DFT results

TiPtS$_{2}$Se$_{2}$ in Cm, #8 was studied in PET-MAD-S 1.6+D3(BJ) (machine-learned potential), where its cell volume equals 244.5 Å³ and its number of atoms in the cell equals 12. Re$_{4}$SSe$_{5}$Te$_{2}$ in Pm, #6 was studied in PBE+D3(BJ), where its unit-cell volume equals 247.0 Å³ and its number of formula units Z equals 1. NiAuTe in F$\bar{4}$3m, #216 was studied in GGA-PBEsol, where its volume of the unit cell (12 atoms) equals 221.8 Å³. α-PbO2-type SnO2 in Pbcn was studied in r²SCAN, where its unit cell volume (Z = 4) equals 143.1 Å³ and its volume per atom equals 11.92 Å³. Within PET-MAD-S 1.6+D3(BJ) (machine-learned potential), Al4PAs2Sb in Amm2 is found to have a cell volume (32 atoms) of 752.1 Å³. Within TPSS, NiPtAl$_{2}$O$_{8}$ in Pmmm, #47 is found to have a cell volume of 115.5 Å³ and a number of formula units Z of 1. CuAu-I-type Ga$_{2}$AsSb was studied in MACE-MPA-0 (machine-learned potential), where its cell volume equals 106.9 Å³ and its number of atoms in the cell equals 4. Within PET-MAD-S 1.6 (machine-learned potential), Ba$_{3}$HfSn$_{2}$O$_{9}$ in P$\bar{3}$m1, #164 is found to have a volume of the conventional unit cell (Z = 1) of 213.9 Å³ and a volume per atom of 14.26 Å³.